We ran HSE06 on triclinic Ba3AlN3 (No. 2) and found that its calculated direct gap E_g^dir is 1.47 eV, its calculated SOC-corrected band gap is 1.34 eV, its ρ is 5.38 g/cm^3 and its formation energy with respect to competing phases is 58 meV per atom.
When monoclinic Tl3La2HoS6 (No. 12) is calculated with HSE06 (remark: 4f levels left out), the calculated direct gap E_g^dir is 2.68 eV, the calculated SOC-corrected band gap is 2.26 eV and the calculated minimum direct band gap with spin-orbit coupling is 2.63 eV.